Computed values

compound	space group	method	result
C6H8Cl2N4S2	P21/c	r2SCAN with spin–orbit coupling	valence spin splitting 0.00 meV; valence spin splitting coefficient α 0.00 eV Å; conduction spin splitting 0.00 meV; conduction spin splitting coefficient α 0.00 eV Å
CsRbK2Sb2O5	No. 8	r2SCAN with spin–orbit coupling	valence spin splitting 0.00 meV; conduction spin splitting 52 meV